Computed values

formula & space group & method & result \\
\hline
TcAuAgCl$_6$ & #146 & rVV10 & unit-cell volume (hexagonal axes, 27 atoms) 615.1 Å³; volume per atom 22.78 Å³ \\
VTiO$_4$ & #119 & LDA & unit-cell volume 127.9 Å³; number of atoms in the cell 12 \\
CaMgGe & P4/nmm & r2SCAN & unit-cell volume 141.1 Å³; number of atoms in the cell 6; volume per atom 23.51 Å³ \\
UB$_6$O$_{12}$ & #148 & r2SCAN & unit-cell volume (hexagonal axes) 863.6 Å³; number of atoms in the cell 57; volume per atom 15.15 Å³ \\
Be$_3$HgS$_2$Se$_2$ & #25 & LDA & unit-cell volume 139.4 Å³; number of formula units Z 1 \\
NbSiO$_4$ & #65 & PBE & unit-cell volume 118.6 Å³; number of atoms in the cell 12; volume per atom 9.883 Å³ \\
Zn$_3$GeO$_5$ & #4 & r2SCAN & unit-cell volume (36 atoms) 463.0 Å³ \\
C$_2$P$_4$O$_4$S$_4$F$_4$ & #13 & r²SCAN+rVV10 & unit-cell volume (36 atoms) 640.1 Å³; volume per atom 17.78 Å³ \\